Calculations on the neutral O vacancy (V_{O}) in PbTi₂O₆ in C2/m (under O-rich conditions, 4i site with fractional coordinates 0.02, 0, 0.69) with r2SCAN meta-GGA yield a formation energy of 1.3 eV. Calculations on BaAgAs in I4₁md with r²SCAN+rVV10 yield a nearest-neighbour bond length d(Ag–As) of 2.63 Å and a nearest-neighbour bond length d(Ba–As) of 3.48 Å. With r²SCAN with spin–orbit coupling, we obtain for conduction electrons in enargite-type Cu₃SbS₄ (remark: The undoped crystal's own electrons and holes change the coefficient by 10 μV/K or more up to 10¹⁹ per cm³ at 300 K, up to 10²⁰ at 600 K and up to 10²¹ at 900 K, and the second set's often at heavier doping and lower temperature too. Those values hang on the gap, and on giving electrons and holes the same relaxation time. r2SCAN usually makes a gap too narrow. HSE06 gives these bands a gap of 0.49 eV) a Seebeck coefficient (1e+18 cm⁻³ doping, 600 K) of -46 uV/K, a Seebeck coefficient (1e+19 cm⁻³ doping, 600 K) of -56 uV/K, a Seebeck coefficient (1e+20 cm⁻³ doping, 600 K) of -128 uV/K and a Seebeck coefficient (1e+21 cm⁻³ doping, 600 K) of -97 uV/K. Calculations on Ba3Mn2ScO9 in P-3m1 with r²SCAN+U yield a Ba 5p orbital occupancy per atom of 5.9, a normalized first moment of the occupied Ba 5p projected density of states about EF of -9.94 eV, a Mn 3d orbital occupancy per atom of 4.8, a normalized first moment of the occupied Mn 3d projected density of states about EF of -3.76 eV, a Sc 3d orbital occupancy per atom of 1.3 and a normalized first moment of the occupied Sc 3d projected density of states about EF of -2.67 eV. Calculations on AmO₂(H₂AsO₄)₂·H₂O in C2/c with r²SCAN+rVV10 yield a calculated Eg^dir of 1.79 eV and a calculated SOC-corrected band gap of 1.72 eV. Calculations on Sr₂Pd₆As₃ in P6̄2m with r2SCAN meta-GGA yield a plasma frequency along the a axis of 2.5 eV and a c-axis plasma frequency of 3.0 eV. With r2SCAN meta-GGA, we obtain for YNbIr₂Sb₂ in Pmn2₁ a stiffness matrix element C44 of 64.0 GPa, a stiffness matrix element C55 of 69.3 GPa and a stiffness matrix element C66 of 65.1 GPa. With HISS, we obtain for Mg2AlNbO6 in R3 (remark: doubtful) an electron effective mass m* of 3.26 mₑ. Calculations on DyCrTeO₆ in P3̄1c with r²SCAN+U yield a highest spin magnetic moment μ_spin in any atom-centred sphere with 4f moments left out of 2.42 μ_B. Calculations on the random-alloy phase of VRhO₃ in R3̄c with HSE06 hybrid DFT yield a calculated band gap Eg of 2.2 eV. Calculations on CuSbS₂ in Pnma with r²SCAN with spin–orbit coupling yield a spin splitting of the valence band of 0.00 meV, a k-linear spin-splitting coefficient of the valence band of 0.00 eV Å, a spin-orbit-induced spin splitting in the conduction band of 0.00 meV and a linear spin-splitting coefficient of the conduction band of 0.00 eV Å. With r2SCAN meta-GGA, we obtain for TcAl₄ in Cm an atomic volume of 15 A^3/atom. Calculations on Y5Sc4Ga4 in I4/m with r2SCAN meta-GGA yield an electron count per formula unit in the interstitial region of 0.40. Calculations on MnPdAu in Cm with r2SCAN meta-GGA yield a d ln M/d ln V of 0.36 and a bulk modulus of 141 GPa. With PBEsol with spin–orbit coupling, we obtain for YTiPt₆ in P4/mmm a plasma frequency along the a axis of 3.3 eV and a c-axis plasma frequency of 3.0 eV. With r2SCAN meta-GGA, we obtain for CsNb18C9O6 in P-31m an atomic volume of 15 A^3/atom.